Formula	Functional	Remark	Optical dielectric constant	Static dielectric constant ε0
melt-quenched amorphous As–Sb–S (28 at.% As, 32 at.% Sb and 40 at.% S)	r2SCAN+rVV10	a learned potential made the glass	10.5	19.2
melt-quenched amorphous Hf0.39Al0.36Ti0.25Ox	r2SCAN+rVV10	a learned potential made the glass	4.22	18.2
amorphous Ge34Si23Se43	r2SCAN+rVV10	a learned potential made the glass	10.3	15.2
melt-quenched amorphous Pb0.5Te0.5Ox	r2SCAN+rVV10	a learned potential made the glass	4.69	22.7